| formula | method | remark | Schottky barrier height for electrons [eV] | Schottky barrier height for holes [eV] |
|---|---|---|---|---|
| TbHg(111) (Pm3̄m)/OsAs₂(010) (Pnnm) Schottky contact | r2SCAN+rVV10 with HSE06 band edges | this method failed a lab check: a barrier's change between two metals on one substrate; 4f levels left out | 0.317 | 0.937 |